With PBEsol, harmonic, at constant volume, we obtain for Be1 Co2 O4 in Fd3̄m an isochoric heat capacity at T = 298 K from harmonic lattice dynamics (DFT-PBEsol) of 112.0 J/(mol K).
Calculations on Nb1 Ni5 Te2 in I4/mmm (element: Ni) with PET-MAD, harmonic (on a structure that the potential relaxed and DFT didn't) yield an upper edge divided by lower edge of the lowest-frequency gap in the phonon spectrum computed with a machine-learning force field (1 without a gap) of 1, a zero-point vibrational energy (ZPVE) from a machine-learning interatomic potential of 32.3 meV per atom, a vibrational contribution to the entropy at T = 298 K (ML potential) of 259.2 J/(mol K), a harmonic vibrational heat capacity at T = 298 K using a machine-learning force field (MLFF) of 187.2 J/(mol K), a nickel phonon band centre from a machine-learned interatomic potential of 197 1/cm and a √⟨u²⟩ per Cartesian direction for Ni at T = 298 K (machine-learned force field) of 0.080 Å.
Calculations on scandium tantalate (ScTaO4) in I4̄m2 with PBEsol yield a softest optical mode frequency at q = 0 (negative if unstable) of 109.2 1/cm, an orientation-averaged linear thermal expansion coefficient αL(300 K) of 3.455 ppm/°C, a Gruneisen gamma at 300 K of 0.727, an isobaric heat capacity at 300 K of 113.22 J/(mol K) and an entropy S at T = 298.15 K of 114.18 J/(mol K).
With a learned potential, quasi-harmonic to first order, at constant pressure, on a structure that the potential relaxed and DFT didn't, we obtain for TcCdB4 in Pbam a molar heat capacity Cp at 300 K using a machine-learning force field of 102.6 J/(mol K).